formula	case	functional	(2+/1+) thermodynamic transition level above the valence band edge [eV]	(2+/1+) thermodynamic transition level below the conduction band edge [eV]	(1+/0) thermodynamic transition level above the valence band edge [eV]	(1+/0) thermodynamic transition level below the conduction band edge [eV]	(0/1-) thermodynamic transition level above the valence band edge [eV]	(0/1-) thermodynamic transition level below the conduction band edge [eV]
h-boron nitride	phosphorus at an interstitial site	HSE06	0.35	5.17	1.84	3.68	2.79	2.72